First-principles data

Within HSE06 with spin-orbit coupling where it matters, at 300 K, GeP in R3m is found to have a density-of-states mass of the holes in HSE06 of 0.62 mₑ.